DFT results

At the PBEsol level, CsRhSe₂ (space group P3̄m1, #164) shows a cell volume of 99.70 Å³ and a number of formula units Z of 1.

At the HSE06 level, PbSnSSe (space group R3m) shows a unit cell volume (hexagonal axes, Z = 6) of 650.2 Å³ and a volume per atom of 27.09 Å³.

According to LDA, AlGa₃P₂As₂ (space group Cm, #8) has a cell volume V of 340.4 Å³ and a number of formula units Z of 2.

According to PBEsol, CsAg₂OCl (space group P4/mmm, #123) has a conventional cell volume (5 atoms) of 117.7 Å³.

At the rev-vdW-DF2 level, ordered SnS₀.₆Se₁.₄ (space group Cm, #8) shows a cell volume (30 atoms) of 775.5 Å³.

According to PBEsol, HfWN (space group P31m, #157) has a cell volume V (9 atoms) of 119.3 Å³.

At the r2SCAN+U level, CaV₂O₄ (space group P1̄, #2) shows a unit cell volume of 166.6 Å³ and a number of formula units Z of 2.

According to r2SCAN, Pb₄GaSb₃O₁₃ (space group R3m, #160) has a cell volume V (hexagonal axes) of 863.1 Å³ and a number of atoms in the cell of 63.

According to HSE06, pyrite-type SnO2 (space group Pa-3) has a unit cell volume of 131.6 Å³ and a number of atoms in the cell of 12.

At the MACE-MPA-0 (machine-learned potential) level, Sc2InAuO6 (space group P-1) shows a volume of the conventional unit cell (10 atoms) of 122.0 Å³.

According to r2SCAN, NiZn₅ (space group Amm2, #38) has a cell volume of 158.2 Å³ and a number of formula units Z of 2.

At the OFR2 level, ZrNb₃C₄ (space group Pmmm, #47) shows a unit-cell volume of 92.45 Å³, a number of formula units Z of 1 and a volume per atom of 11.56 Å³.

According to r2SCAN, BeCdZn2S4 (space group Cm) has a volume of the unit cell of 312.2 Å³ and a number of atoms in the cell of 16.

According to r2SCAN, PbSi₃ (space group P4̄m2, #115) has a cell volume V of 97.17 Å³, a number of formula units Z of 1 and a volume per atom of 24.29 Å³.

At the r2SCAN level, GaVO₄ (space group C2/m, #12) shows a volume of the conventional unit cell (Z = 4) of 271.5 Å³.

According to PBEsol, CsBF₄ (space group Pnma, #62) has a cell volume V (Z = 4) of 427.2 Å³.

At the PET-MAD-S 1.6 (machine-learned potential) level, NaCuSi (space group P6₃/mmc, #194) shows a cell volume V (Z = 2) of 122.8 Å³.

At the r2SCAN+rVV10 level, SrGa₂Al₆ (space group P4/mmm, #123) shows a cell volume (Z = 1) of 167.6 Å³ and a volume per atom of 18.62 Å³.

At the r2SCAN level, Li₂AgHgF₆ (space group P1, #1) shows a cell volume V of 126.8 Å³ and a number of formula units Z of 1.

At the HSE06 level, Hg2GeSiAs4 (space group I-42m) shows a unit cell volume of 397.4 Å³ and a number of atoms in the cell of 16.

According to r2SCAN+D3, Li₂In₂GeS₆ (space group Cc, #9) has a cell volume of 982.1 Å³ and a number of atoms in the cell of 44.

At the r2SCAN level, TiCoAs (space group Pnma, #62) shows a volume of the conventional unit cell of 159.4 Å³, a number of formula units Z of 4 and a volume per atom of 13.28 Å³.

According to r2SCAN+D4, NbO₂I (space group Pnma, #62) has a conventional cell volume (16 atoms) of 313.0 Å³.

According to MACE-MPA-0 (machine-learned potential), ordered Hg₀.₈Mg₀.₂Se₀.₂Te₀.₈ (space group I4̄, #82) has a cell volume V (20 atoms) of 706.0 Å³ and a volume per atom of 35.30 Å³.